r2SCAN+rVV10 with HSE06 band edges run on 2D heterostructure Mo0.25W0.75Se2/MoTeS finished: electron barrier from the lower sheet into the upper = 1.11 eV
r2SCAN+rVV10 with HSE06 band edges run on 2D heterostructure BiClTe/BiOI finished: electron barrier from the lower sheet into the upper = 0.402 eV